Computed values

| compound | symmetry | method | calculated bandgap energy [eV] |
|---|---|---|---|
| Ta3O6N | Cm | HSE | 3.36 |
| AlFeCe3S7 | P6_3 | HSE | 2.55 |